Q: What does HSE06 + SOC give for electrons in ordered AgGaTe0.5S1.5 in C2, No. 5?
A: The peak τ-scaled power factor σS²/τ at 300 K is 1.6 ×10¹⁰ W/(m K² s), the peak τ-scaled power factor σS²/τ at 600 K is 4.5 ×10¹⁰ W/(m K² s) and the peak τ-scaled power factor σS²/τ at 900 K is 7.9 ×10¹⁰ W/(m K² s).

Q: What does r²SCAN give for Cu2(AsO4)Cl in P21/m (at 600 K)?
A: The median heat-carrier speed in the least thermally conductive direction is 1.6 km/s and the κ-weighted median phonon lifetime for transport along the least conductive direction is 3.2 ps.